First-principles data

1. tantalum arsenide (space group I41md), electrons: r²SCAN + SOC (remark: The undoped crystal's own electrons and holes change the coefficient by 10 μV/K or more up to 10²⁰ per cm³ at 300 K, up to 10²⁰ at 600 K and up to 10²¹ at 900 K, and the second set's often at heavier doping and lower temperature too. Those values, of which some even have their sign reversed, hang on the overlap, and on giving electrons and holes the same relaxation time. r2SCAN can close a real gap. HSE06 gives these bands no gap) (PF/τ)_max (300 K) 42 ×10¹⁰ W/(m K² s), (PF/τ)_max (600 K) 87 ×10¹⁰ W/(m K² s), (PF/τ)_max (900 K) 99 ×10¹⁰ W/(m K² s)
2. Sc4SiAsTe2 (space group P2/m): r²SCAN average Bader volume per Sc atom 11.8 Å³, average Bader volume per Si atom 31.6 Å³, average Bader volume per As atom 31.4 Å³, average Bader volume per Te atom 36.9 Å³
3. InGaAlBSb4 (space group I-4): r²SCAN (remark: without LO-TO splitting) maximum zone-center phonon frequency (no LO-TO splitting) 500 1/cm
4. L12 trinickel aluminide: EAM (force field) polycrystalline longitudinal sound velocity 6.045 km s⁻¹, isotropic aggregate VS 3.050 km s⁻¹, Debye temperature from elastic wave velocities 457.4 K; vs expt.: Debye temperature 467 K (Cu3Au type, calorimetric, from fit at 10 to 15 K)
5. Ni3Sn4 (space group C2/m), (112) surface, no spin: r²SCAN surface energy per unit area 1.07 J/m2
6. NaCa2Al4(CO3)4(OH)8Cl (space group P4/nmm): r²SCAN+rVV10 Bader partial charge averaged over Na sites 0.91 e, Bader partial charge averaged over Ca sites 1.66 e, Bader partial charge averaged over Al sites 2.61 e, Bader partial charge averaged over H sites 0.60 e, Bader partial charge averaged over C sites 2.41 e, Bader partial charge averaged over O sites -1.42 e
7. LaInPO (space group R-3m): r²SCAN wavenumber of the most intense infrared band 256 1/cm, integrated molar absorption coefficient of the strongest IR band 1649 km/mol, total intensity of the IR-active modes 3894 km/mol, maximum polar LO phonon wavenumber 521 1/cm
8. BaPd (space group R-3m): PBEsol (remark: doubtful) lowest zone-center optical phonon frequency (negative if imaginary) 50.28 1/cm, phonon-induced electrical resistivity parallel to the basal plane at 300 K 39.64 μΩ-cm, c-axis electron-phonon resistivity at 300 K 38.70 μΩ-cm, λ 0.132, electron MFP at 300 K 17.01 nm
9. Ca5Ag4Zn (space group P4/mmm): r²SCAN position of the reflectivity dip 700 nm, dip reflectance 64 %
10. TmTiGe (space group P4/nmm), (001) surface: r²SCAN vacuum work function 2.80 eV
11. Zr2Ir2Zn (space group P4/mbm): r²SCAN (remark: doubtful) mean atomic volume 18.3 Å3/atom
12. La2Pd4AgP3 (space group P-4m2): r²SCAN interband imaginary permittivity ε″ at 0.5 eV 60, interband imaginary permittivity ε″ at 0.75 eV 23, interband imaginary permittivity ε″ at 1 eV 20, interband imaginary permittivity ε″ at 1.25 eV 14, interband imaginary permittivity ε″ at 1.5 eV 18, interband imaginary permittivity ε″ at 2 eV 12
13. NiMn2Se3 (space group P21/m): r²SCAN+rVV10 ΔHf -0.64 eV per atom
14. Gd2WO6 (space group P212121): r²SCAN rms vibrational amplitude of gadolinium along a single axis at T = 298 K 0.070 Å, rms vibrational amplitude of tungsten along a single axis at T = 298 K 0.062 Å, rms vibrational amplitude of oxygen along a single axis at T = 298 K 0.086 Å
15. CaY2Se2S2 (space group P2/m): r²SCAN+rVV10 shifted to the HSE06 gap refractive index in the long-wavelength limit 2.35, electronic dielectric constant 5.52, n(589 nm) 2.50, optical anisotropy Δn in the long-wavelength limit 0.076, optical birefringence at 589 nm 0.101, photon energy at which the direct absorption coefficient reaches 1 μm⁻¹ 3.15 eV
16. Ca2Fe2O7 (space group Fd-3m): r²SCAN+U (remark: metallic, and in good metals electrons carry most of the heat) K/μ 1.70, longitudinal sound velocity 7.87 km s⁻¹, shear-wave speed cs 4.52 km s⁻¹, Debye velocity 5.02 km s⁻¹, Debye temp. 670 K, minimum lattice thermal conductivity 1.9 W/(m K)
17. Cu3TeS (space group P21/m): HSE06 computed bandgap energy 0.00 eV
18. olivine lithium cobalt phosphate: r²SCAN+U energy above the hull (EAH) 0.0 meV/atom, crystal density 3.77 g/cm3
19. CeVI6 (space group P-31m): r²SCAN+U+rVV10 ΔHf -1.07 eV per atom
20. C_Si at the C49-TiSi2(010)/Si(001) interface, impurity sheet density 1.69×10¹⁴ cm⁻²: HSE06 (remark: another sort of site lies lower; the contact is strongly strained; a lone dopant may differ; an idealized interface; the same calculation in r2SCAN failed its lab check) energy of the substitutional solute deep inside the Si region, relative to the primary interface site 0.60 eV, energy at the substitutional site in the third Si atomic layer relative to the main interface site 0.27 eV, interstitial site energy at the interface, referenced to the main interface site -0.68 eV, dopant energy at an Si lattice site in layer 1 of C49-TiSi2, with the main interface site as zero 0.00 eV, relative substitution energy, Si site, C49-TiSi2 bulk, vs. main interface site 0.71 eV
21. SrTa4O11 (space group P6322), Zr_Ta center (site 2 of 2), 1-in-8 replacement: mBEEF net magnetic moment of the simulation cell (spin only) 1.001 Bohr magnetons, largest single-site spin moment (m_max) 0.407 Bohr magnetons
22. MgZr2 (space group R-3m): r²SCAN unscreened free-carrier plasma energy ħω_p 3.46 eV, smallest principal value of unscreened ħω_p 1.63 eV, first (lowest) plasmon energy 15.07 eV, −Re(ε)/Im(ε) at a wavelength of 633 nm 0.19, solar absorptance of an opaque sample 39 %, visible transmittance T_vis at a film thickness of 10 nm 19 %
23. In15GaBi4 (space group P4/mmm): r²SCAN+rVV10 computed bandgap energy 0.00 eV
24. beta-K2SO4-type barium orthosilicate, based on the r2SCAN crystal structure: r²SCAN0 computed bandgap energy 7.53 eV
25. Sr3FeN3 (space group P63/m): r²SCAN ΔHf -0.81 eV per atom
26. LaOS(201) contacted by Rh2P(110): r²SCAN+rVV10 with HSE06 band edges (remark: this method failed a lab check: a barrier's change between two metals on one substrate) electron barrier height 1.39 eV, hole barrier height 1.12 eV
27. LaZn2GaGe (space group Imm2): r²SCAN position of the reflectivity dip 520 nm, dip reflectance 54 %
28. tetragonal bismuth oxide bromide (space group P4/nmm): r²SCAN c 8.536 Å; vs expt.: a = 3.926, c = 8.103 Å (PbFCl type, 298 K)
29. SnV2O7 (space group Pa-3): r²SCAN K/μ 2.11, longitudinal sound velocity 5.79 km s⁻¹, shear-wave speed cs 3.12 km s⁻¹, Debye velocity 3.48 km s⁻¹, Debye temp. 404 K, minimum lattice thermal conductivity 1.0 W/(m K)
30. Na2Tl3AgCl6 (space group C2/m): r²SCAN+rVV10 mh* at 13° from [10−1] 0.87 m₀, mh* at 17° from [101] 1.3 m₀, hole effective mass along b 4.8 m₀
31. CaNi2Zn4 (space group I4/mmm): r²SCAN electric field gradient (EFG) Vzz at calcium nuclei 0.31 ×10²¹ V/m², electric field gradient asymmetry η at the calcium nucleus 0.00, Ca NQCC (absolute value) 0.304 MHz, highest Ca NQR frequency 0.065 MHz, electric field gradient (EFG) Vzz at nickel nuclei -3.43 ×10²¹ V/m², electric field gradient asymmetry η at the nickel nucleus 0.00
32. Fm-3m NdS(100) on Ibam SiS2(010): r²SCAN+rVV10 (remark: this method failed a lab check: work of separation) ideal work of separation 0.550 J/m2